{"formula": "Sc2SeS2", "sg": "Immm", "xc": "r²SCAN", "volume of the unit cell [Å³]": 228.3, "number of formula units Z": 2, "volume per atom [Å³]": 22.83}
{"formula": "Sn2Si", "sg": "Imm2", "xc": "PBEsol", "volume of the unit cell [Å³]": 367.2, "number of atoms in the cell": 12}